We ran DFT (r2SCAN) on a dilute Ge solute in W7Mo24Ge (tungsten molybdenum germanide) (Fm-3m, no. 225) and found that its heat of solution of the dopant is 0.07 eV, its heat of solution of the dopant at saturation is 0.69 eV, its change of volume by one atom of the dopant is -1.9 Å³ and its binding energy of the dopant with a vacancy is 0.43 eV.